First-principles data

When monoclinic Fe6Al5 (C2/m) is calculated with r²SCAN, the energy above the hull (EAH) is 37 meV/atom, the E_coh per atom is 4.38 eV per atom, the density of states at the Fermi level is 0.39 per eV per atom, the bare electronic specific heat coefficient γ is 10.0 mJ/(mol K²) and the volumetric mass density is 5.44 g/cm3.

We ran r²SCAN+rVV10 on Ag2InSnTe4 (I-42m) and found that its energy above the hull (EAH) is 88 meV/atom, its E_coh per atom is 2.99 eV per atom, its density of states at the Fermi level is 0.36 per eV per atom, its bare electronic specific heat coefficient γ is 6.72 mJ/(mol K²), its volumetric mass density is 5.78 g/cm3 and its ΔHf (incl. SOC) is -0.173 eV per atom.

When hexagonal YRu2 (P6_3/mmc) is calculated with r²SCAN, the energy above the hull (EAH) is 0.0 meV/atom, the E_coh per atom is 5.89 eV per atom, the density of states at the Fermi level is 1.00 per eV per atom, the bare electronic specific heat coefficient γ is 7.05 mJ/(mol K²) and the volumetric mass density is 9.14 g/cm3.

When monoclinic La4Ge2N (P2_1/m) is calculated with r²SCAN, the energy above the hull (EAH) is 50 meV/atom, the E_coh per atom is 5.08 eV per atom, the density of states at the Fermi level is 0.18 per eV per atom, the bare electronic specific heat coefficient γ is 3.01 mJ/(mol K²) and the volumetric mass density is 5.80 g/cm3.

We ran r²SCAN on Ba2CoCuN (P4/mmm) and found that its energy above the hull (EAH) is 83 meV/atom, its E_coh per atom is 3.77 eV per atom, its density of states at the Fermi level is 0.46 per eV per atom, its bare electronic specific heat coefficient γ is 5.45 mJ/(mol K²) and its volumetric mass density is 5.86 g/cm3.

We ran r²SCAN on monoclinic Ca5Ir2 (C2/c) and found that its energy above the hull (EAH) is 0.0 meV/atom, its E_coh per atom is 3.87 eV per atom, its density of states at the Fermi level is 0.39 per eV per atom, its bare electronic specific heat coefficient γ is 6.44 mJ/(mol K²), its volumetric mass density is 5.07 g/cm3 and its ΔHf (incl. SOC) is -0.314 eV per atom.

When Gd4MgIr (F-43m) is calculated with r²SCAN, the energy above the hull (EAH) is 0.0 meV/atom, the E_coh per atom is 4.56 eV per atom, the density of states at the Fermi level is 0.63 per eV per atom, the bare electronic specific heat coefficient γ is 8.88 mJ/(mol K²), the volumetric mass density is 8.43 g/cm3 and the ΔHf (incl. SOC) is -0.405 eV per atom.

When tetragonal La3PtTe2 (I4/mmm) is calculated with r²SCAN+rVV10, the energy above the hull (EAH) is 71 meV/atom, the E_coh per atom is 5.54 eV per atom, the density of states at the Fermi level is 0.97 per eV per atom, the bare electronic specific heat coefficient γ is 13.68 mJ/(mol K²), the volumetric mass density is 7.47 g/cm3 and the ΔHf (incl. SOC) is -1.558 eV per atom.